Computed values

r2SCAN+rVV10 run on MnPtSe4 in C2/m finished: one-dimensional r.m.s. amplitude of vibration of manganese atoms at 298 K = 0.099 Å, one-dimensional r.m.s. amplitude of vibration of platinum atoms at 298 K = 0.086 Å, one-dimensional r.m.s. amplitude of vibration of selenium atoms at 298 K = 0.098 Å
r2SCAN with HSE06 band edges run on Sr2ZnPdO5 in Cmc21, Nd on Pd's site, in equilibrium with the phases into which the crystal would decompose (remark: further charges may be stable) finished: defect formation energy with E_F halfway between the VBM and CBM = 1.65 eV
r²SCAN run on Al2Pd5Sc in I4/mmm, no. 139 finished: average atomic basin volume of scandium from Bader analysis = 10.3 Å³, average atomic basin volume of palladium from Bader analysis = 19.5 Å³, average atomic basin volume of aluminum from Bader analysis = 5.7 Å³
r²SCAN run on In12Pd7La2 in P-6, no. 174 finished: average QTAIM charge of La = 1.56 e, average QTAIM charge of Pd = -0.92 e, average QTAIM charge of In = 0.27 e
vdW-DF-C09 run on AuCu3Rh2La4 in Cm, no. 8, +1% biaxial strain in the (001) plane finished: density of electronic states g(E) within roughly 0.2 eV on either side of the Fermi level = 0.629 states/eV per atom
r²SCAN run on Ba2PtAu3In4 in P-4m2 finished: real part of the dielectric constant at a wavelength of 633 nm = -13, imaginary permittivity ε″ at 633 nm = 15
r2SCAN+rVV10 run on Rh2KSe4 in P2/m, no. 10 finished: small-sphere absorption in water over the 400–700 nm range = 12 μm²/μm³, small-sphere absorption in water over the 700–1350 nm range = 2.7 μm²/μm³
r²SCAN run on CsDyMo2O8 in P2/c finished: electron occupation of the 5p subshell per cesium atom = 6.0, centroid of the occupied Cs 5p PDOS (E_VBM = 0) = -5.95 eV, electron occupation of the 5d subshell per dysprosium atom = 1.1, centroid of the occupied Dy 5d PDOS (E_VBM = 0) = -2.97 eV, electron occupation of the 4d subshell per molybdenum atom = 3.4, centroid of the occupied Mo 4d PDOS (E_VBM = 0) = -3.74 eV
HSE run on In2Nb5(001) surface in C2/m, no. 12, 14.7 Å film (remark: doubtful: it includes the strain energy of another functional's geometry) finished: specific surface energy = 2.2 J/m^2
G₀W₀@r2SCAN (with r2SCAN's spin-orbit coupling added) run on TlGeTe2 in P21/c, no. 14 finished: calculated minimum direct band gap (G0W0+SOC) = 1.07 eV, lowest direct bandgap relative to the fundamental bandgap (one-shot GW with spin-orbit interaction) = 0.00 eV
r2SCAN+U run on BiMg2FeO6 in R3 finished: Néel temperature T_N = 14 K, mean-field ordering temperature = 30 K, Weiss temperature θ_W = -65 K, bandwidth of the spin-wave dispersion = 5.2 meV, fastest spin-wave speed = 3.1 km s⁻¹, min. magnon speed = 0.43 km s⁻¹
GW (G₀W₀@r2SCAN) run on Sc2P3N7 in P-421m, no. 113 finished: calculated E_g^dir = 5.25 eV, QP weight at the VBM = 0.79, quasi-particle pole strength at the conduction band bottom = 0.78
r2SCAN+rVV10 run on Bi2S3 in C2/m finished: maximum phonon frequency = 296 cm-1
r2SCAN with HSE06 band edges run on Ga7InN8 in Cm, no. 8, oxygen dopant on a nitrogen site, site 2a at 0.27 0 0.67, in equilibrium with the phases into which the crystal would decompose (remark: further charges may be stable) finished: defect formation energy at the valence band maximum (q = +1) = -1.14 eV, defect formation energy at the valence band maximum (q = 0) = 1.53 eV
r²SCAN run on wurtzite-derived TiZnN2 finished: magnitude of e²qQ/h at the Ti site = 8.11 MHz, highest-frequency Ti NQR line = 1.60 MHz
r2SCAN+rVV10 run on C10H16Li4N2O10 in P-1 finished: elastic tensor component C44 = 18.9 GPa, elastic tensor component C55 = 11.1 GPa, elastic tensor component C66 = 14.3 GPa, elastic tensor component C14 = -1.9 GPa, elastic tensor component C15 = 1.8 GPa, elastic tensor component C16 = -7.8 GPa
r²SCAN run on NiMgTe2 in P-3m1, no. 164 finished: calculated E_g^dir = 0.68 eV
optB86b-vdW run on Mo2HfO8 in P-3m1, no. 164 finished: net magnetization = 0.0 μ_B/atom
r²SCAN run on Al4GaMg in Cmmm, no. 65 finished: interband imaginary permittivity ε″ at 3 eV = 7.5, interband imaginary permittivity ε″ at 5 eV = 1.4
r2SCAN+rVV10 run on In2BiS4 in Imma, no. 74 finished: G = 10 GPa, elastic modulus (E) = 28 GPa
HSE run on Mo3YBa4O12 in Immm, no. 71 finished: calculated VBM–CBM gap = 1.0 eV
r²SCAN run on InNiMg2 in P4/mmm, no. 123 finished: electronic DOS at the Fermi energy = 0.36 per eV per atom
r²SCAN run on Au5AgNb4 in P4/mmm, no. 123 finished: EFG V_zz (Ag) = 1.91 ×10²¹ V/m², quadrupole asymmetry parameter for silver = 0.00
HSE run on α-quartz GeO2, interstitial phosphorus (P(i)) diffusion, q = +5 finished: [0 0 1] migration barrier = 2.34 eV
r2SCAN + SOC run on YLaO2Te in I4mm, no. 107, electron transport finished: thermopower at 600 K for a doping level of 1e+18 cm⁻³ = -754 uV/K, thermopower at 600 K for a doping level of 1e+19 cm⁻³ = -556 uV/K, thermopower at 600 K for a doping level of 1e+20 cm⁻³ = -356 uV/K, thermopower at 600 K for a doping level of 1e+21 cm⁻³ = -151 uV/K
r2SCAN + SOC run on Ni7Co2 in P-31m, no. 162 finished: orbital moment per Co atom (M ∥ c) = 0.066 Bohr magnetons, Co orbital magnetic moment (spin quantization axis along [1 −1 0]) = 0.074 Bohr magnetons
r2SCAN with HSE06 band edges run on β-Si3N4 in P63/m, Fe on Si's site finished: zero-phonon line energy E_ZPL for capture of a hole by the defect with charge -2 = 4.03 eV, Franck–Condon shift for hole capture at charge -2 = 0.57 eV, ⟨ħω⟩ (h⁺ capture, initial q = -2) = 112 meV, Huang–Rhys factor S (lower bound, hole capture, q = -2) = 5.0, classical activation energy for non-radiative capture of a hole by the defect with charge -2 = 5.31 eV, free-to-bound emission peak (radiative hole capture, initial q = -2) = 3.46 eV
r²SCAN run on Ti5CoN6 in C2/m, no. 12 finished: heat of formation = -1.6 eV/atom
r2SCAN+U, at the ground state's structure run on LuLiCl4 in P2/c, no. 13 finished: estimated energy of the trivalent cerium 5d state below the bottom of the conduction band = 1.47 eV
r²SCAN run on Y6C3Te2 in C2/m finished: net magnetization = 0.1 μ_B/atom
r2SCAN+DMFT at 600 K with a fixed double counting run on orthorhombic Co2Si, double counting: fixed, bands: r2scan, kelvin: 600 finished: magnetic-ion character at the poorer band edge in DMFT, set to 0 if gapless or if a wide band determines the gap = 0.00 %
r²SCAN run on Ag2BiScS4 in P2/m (remark: has imaginary modes) finished: most imaginary phonon frequency = -15 cm-1, maximum phonon frequency = 303 cm-1, maximum longitudinal phonon frequency at the Gamma point = 296 cm-1